DFT (LDA) run on CdSiN₂ (space group I-42d), ε_biax = +2.4% in the (001) plane finished: static k value = 11.8
DFT (r2SCAN) run on Sr₂Mg₂P₃ (space group C2/m) finished: static k value = 14.6
DFT-PBEsol run on Li₂SiS₃ (space group Cmc2₁), at p = 6 GPa finished: static k value = 6.8
DFT-PBEsol run on MgGa₂S₄ (space group C2/c) finished: static k value = 10.1
DFT-PBEsol run on IrSbP (space group P2₁/c), ε_biax = +3% in the (001) plane (remark: doubtful) finished: static k value = 30.1
DFT (LDA) run on LiIrS₂ (space group P-3m1) (remark: doubtful) finished: static k value = 16.8
DFT-PBEsol run on Cs₃Tl₂InO₆ (space group C2/m) finished: static k value = 16.4
DFT (r2SCAN) run on La₂MgO₄ (space group Cmce) finished: static k value = 34.9